crystal & space group & theory & remark & result \\
\hline
TiTa2Ir9 & P4/mmm & r²SCAN & - & unit cell volume 175.7 Å³; number of atoms in the cell 12 \\
PtNiCoAl3 & P4mm & r²SCAN & - & unit cell volume (6 atoms) 74.79 Å³ \\
AlInGa2N2As2 & Pm & PBEsol & - & unit cell volume 137.6 Å³; number of formula units Z 1 \\
Cu3AsO2Se2 & C2 & r²SCAN & - & unit cell volume (16 atoms) 256.7 Å³ \\
Sr2Bi2NiMnGe2O12 & Cc & r²SCAN & - & unit cell volume (Z = 4) 919.2 Å³ \\
ordered WGe0.5Si1.5 & Cm & MACE-MPA-0 (machine-learned potential) & - & unit cell volume (12 atoms) 167.1 Å³ \\
AuGaBrI3 & P1 & r2SCAN+D3(BJ) & doubtful: this method may have relaxed the cell to another structure than the given one & unit cell volume 228.4 Å³; number of atoms in the cell 6; volume per atom 38.06 Å³ \\
CaPd6Bi & P4/mmm & r²SCAN & - & unit cell volume (Z = 1) 137.0 Å³ \\
PrPd2As2 & I4/mmm & r²SCAN & - & unit cell volume (Z = 2) 192.3 Å³; volume per atom 19.23 Å³ \\
Li3VSe4 & P-43m & r2SCAN+rVV10 & - & unit cell volume 225.4 Å³; number of atoms in the cell 8 \\
La36NbW5O72 & P-1 & PBEsol & - & unit cell volume (114 atoms) 1784 Å³ \\
MnCu2Ge & Cmcm & HSE06 & - & unit cell volume 222.7 Å³; number of atoms in the cell 16 \\
ScTa2CN2 & R-3m & r²SCAN & - & unit cell volume (hexagonal axes) 195.5 Å³; number of atoms in the cell 18 \\
Rb3KAu3Br & R-3m & r²SCAN & - & unit cell volume (hexagonal axes, 24 atoms) 818.9 Å³ \\
Be4TeSe3 & P-43m & vdW-DF-cx & - & unit cell volume 147.8 Å³; number of formula units Z 1 \\
PbTiO3 (lead titanate) & Amm2 & LDA & - & unit cell volume 119.8 Å³; number of formula units Z 2; volume per atom 11.98 Å³ \\
cubic calcium zirconate & - & RPBE & - & unit cell volume 72.25 Å³; number of atoms in the cell 5 \\
ordered In0.5Ga0.5As0.5Sb0.5 & Pmm2 & PBEsol & - & unit cell volume (4 atoms) 113.6 Å³ \\
RaPoO3 & P2_1/c & r2SCAN+rVV10 & - & unit cell volume (20 atoms) 355.2 Å³ \\
HfS2 (hafnium disulfide) & R-3m & vdW-DF-C09 & - & unit cell volume (hexagonal axes, 9 atoms) 197.1 Å³ \\
Zr2WAlN4 & Cm & rev-vdW-DF2 & - & unit cell volume 178.5 Å³; number of atoms in the cell 16; volume per atom 11.16 Å³ \\
RbF (rubidium fluoride) & P6_3/mmc & SCAN & - & unit cell volume 109.1 Å³; number of atoms in the cell 4 \\
Cs3SbSe4 & I-43m & r2SCAN+rVV10 & - & unit cell volume (16 atoms) 634.2 Å³; volume per atom 39.64 Å³ \\
TaIr5 & Cmmm & LDA & - & unit cell volume 171.0 Å³; number of formula units Z 2; volume per atom 14.25 Å³ \\
Sr4O3 & P-43m & HSE06 & - & unit cell volume 183.9 Å³; number of formula units Z 1 \\
IrPd2Te6 & P-31m & MACE-MPA-0 (machine-learned potential) & - & unit cell volume (9 atoms) 232.0 Å³; volume per atom 25.78 Å³ \\
ordered Ge0.5Si1.5CN4 & Pm & PBEsol & - & unit cell volume (14 atoms) 130.4 Å³ \\
Zr2GeSnO8 & I-4 & r2SCAN+rVV10 & - & unit cell volume (24 atoms) 262.0 Å³; volume per atom 10.92 Å³ \\
SnGeTe2 & P4/mmm & revPBE0 & - & unit cell volume 118.5 Å³; number of formula units Z 1 \\
In3BP4 & R3m & HSE06 & - & unit cell volume (hexagonal axes) 531.7 Å³; number of atoms in the cell 24 \\
Sr2AuCd3 & Imm2 & WC & - & unit cell volume 322.3 Å³; number of atoms in the cell 12; volume per atom 26.86 Å³ \\
ordered Hf0.5Zr0.5O2 & P-4m2 & AM05 & - & unit cell volume (6 atoms) 66.23 Å³ \\